Computed values

1. Fe2Zn2OSe3 [C222]: DFT (r2SCAN) conventional cell volume (Z = 2) 307.9 Å³
2. CaZn(CO3)2 [R-3]: DFT (r2SCAN) unit cell volume (hexagonal axes) 321.3 Å³, number of atoms in the cell 30, volume per atom 10.71 Å³
3. rock-salt sodium bromide: PBE+D3(BJ) unit cell volume (8 atoms) 208.6 Å³, volume per atom 26.07 Å³
4. C8H4Cr2S8P2 [Cmce]: r2SCAN+rVV10 volume of the conventional unit cell 1946 Å³, number of formula units Z 4
5. Mg4ScAlO7 [P63/mmc]: SevenNet-0 (machine-learned potential) unit cell volume 302.2 Å³, number of atoms in the cell 26
6. MgGeSn2O6 [R3]: MACE-MPA-0 (machine-learned potential) unit-cell volume (hexagonal axes, 30 atoms) 379.6 Å³
7. Fe2VO5 [P4122]: r2SCAN+U cell volume 395.5 Å³, number of formula units Z 4, volume per atom 12.36 Å³
8. Pb3(SeO3)2I2 [C2/c]: DFT (r2SCAN) unit cell volume 1143 Å³, number of formula units Z 4, volume per atom 21.98 Å³
9. L10 PtCo: MACE-MPA-0 (machine-learned potential) (remark: not the ground state) unit-cell volume 27.05 Å³, number of formula units Z 1
10. LiWN2H3 [P-6m2]: vdW-DF3-opt2 volume of the unit cell 64.05 Å³, number of formula units Z 1, volume per atom 9.150 Å³
11. Cu3ScSe3 [R-3]: DFT (r2SCAN) volume of the conventional unit cell (hexagonal axes) 775.7 Å³, number of formula units Z 6
12. Ti2Ga [P63/mmc]: DFT (r2SCAN) volume of the conventional unit cell (6 atoms) 97.20 Å³